First-principles data

When Sn4Se3STe4 in Cm, No. 8 is calculated with LDA (remark: doubtful: it includes the strain energy of another functional's geometry), the enthalpy of formation is -0.22 eV per atom.
We ran r²SCAN+rVV10 on URbCs2Se4 in P2/m, No. 10 and found that its enthalpy of formation is -1.46 eV per atom.
When Ni4Y2Ge3P in P4mm, No. 99 is calculated with r2SCAN, the enthalpy of formation is -0.82 eV per atom.
When Hg5Re2O10 in P21/c is calculated with r²SCAN+rVV10, the enthalpy of formation is -1.15 eV per atom.
When FeNi2Se4 in C2/m, No. 12 is calculated with r2SCAN, the enthalpy of formation is -0.34 eV per atom.
We ran r²SCAN+U+rVV10 on Cr2TlBr6 in P-31m, No. 162 and found that its enthalpy of formation is -0.93 eV per atom.
We ran PBEsol on Ni2NbMg in P4/mmm, No. 123 and found that its enthalpy of formation is -0.16 eV per atom.
We ran r2SCAN on GaNiCo2N in P4/mmm, No. 123 and found that its enthalpy of formation is -0.09 eV per atom.
When GaSBr in Pmn21, No. 31 is calculated with r²SCAN+rVV10, the enthalpy of formation is -0.89 eV per atom.
When HfLa2SrO6 in R-3, No. 148 is calculated with HSE06 (remark: doubtful: it includes the strain energy of another functional's geometry), the enthalpy of formation is -3.49 eV per atom.
When CdHg3S4 in P-43m is calculated with AM05, the enthalpy of formation is -0.36 eV per atom.
We ran r²SCAN+rVV10 on TlNiUTe3 in Cmcm and found that its enthalpy of formation is -0.60 eV per atom.
We ran HSE06 on Ga2Zn2Mg2Sr in R-3m, No. 166 (remark: doubtful: it includes the strain energy of another functional's geometry) and found that its enthalpy of formation is -0.29 eV per atom.
When NbS2 (niobium disulfide) in R-3m, No. 166 is calculated with rev-vdW-DF2, the enthalpy of formation is -1.10 eV per atom. As measured, NbS2 (phase not stated) has a formation enthalpy of -356 kJ/mol (298.15 K).
When C12H11ClN4O in P-1, No. 2 is calculated with r²SCAN+rVV10, the enthalpy of formation is -0.10 eV per atom.
We ran r2SCAN on SnPd4Si in Pnma, No. 62 and found that its enthalpy of formation is -0.62 eV per atom.
We ran HSE06+D3 on β-SeO2 in Pmc21 and found that its enthalpy of formation is -0.65 eV per atom. In experiments on SeO2 (P42/mbc), the formation enthalpy is -56.33 kcal/mol (298 K).
When Zn2Ag2Ca3Sb4 in P-3m1, No. 164 is calculated with r²SCAN+rVV10, the enthalpy of formation is -0.66 eV per atom.
When InHf5 in Cmmm, No. 65 is calculated with r2SCAN, the enthalpy of formation is -0.10 eV per atom.
When ZrNiCuAl in P-3m1 is calculated with PET-OMat-S (machine-learned potential), the enthalpy of formation is -0.51 eV per atom.
We ran r²SCAN+rVV10 on ZnCu2GeTe2S2 in Fmm2, No. 42 and found that its enthalpy of formation is -0.32 eV per atom.
When MoAcO3 in Imma, No. 74 is calculated with r²SCAN+U, the enthalpy of formation is -2.94 eV per atom.
We ran r²SCAN+rVV10 on SnCdAsP in R3m, No. 160 and found that its enthalpy of formation is -0.12 eV per atom.
When C18H30O2 in P-1, No. 2 is calculated with r²SCAN+rVV10, the enthalpy of formation is -0.19 eV per atom.